First-principles data

Hf2GaSi (Amm2) by DFT-r2SCAN -> shear modulus of elasticity 89.3 GPa, Young's modulus 222 GPa
ordered InP0.8Sb0.2 (Cm) by DFT-PBEsol -> volume 27.0 Å3/atom
KMn2H5 (Cmmm) by DFT-r2SCAN -> shear modulus of elasticity 30 GPa, Young's modulus 72 GPa
Hg3AsS4Cl (P6_3mc), valence-band holes by r2SCAN+SOC -> S (900 K, doping 1e+18 cm⁻³) 737 uV/K, S (900 K, doping 1e+19 cm⁻³) 539 uV/K, S (900 K, doping 1e+20 cm⁻³) 340 uV/K, S (900 K, doping 1e+21 cm⁻³) 139 uV/K
KCu2TeCl8 (P-1) by r2SCAN+U+rVV10 -> shortest Cu–Cl bond length 2.22 Å, shortest Te–Cl bond length 2.50 Å, shortest K–Cl bond length 3.07 Å
LaRh3In2 (P6/mmm) by DFT-r2SCAN -> ħω_p 4.78 eV, rms electron group velocity at EF 5.60 ×10⁵ m/s, ρ0λ product 13.4 ×10⁻¹⁶ Ω m², lowest Drude plasma frequency 3.66 eV, maximum Drude plasma frequency 6.46 eV, product of resistivity and electron mean free path along the most favourable axis 7.83 ×10⁻¹⁶ Ω m²
Ca2CoNbO6 (P2_1/c) by r2SCAN+U -> valence-band separation Ev1 − Ev2 0.00 eV
YCoIn5 (P4/mmm) by DFT-r2SCAN -> shortest Co–In bond length 2.69 Å, shortest Y–In bond length 3.21 Å